DFT-r2SCAN run on MgFe₃B₂ (space group P6₄22) finished: magnitude of the B quadrupole coupling constant = 0.872 MHz, maximum boron nuclear quadrupole resonance (NQR) frequency = 0.455 MHz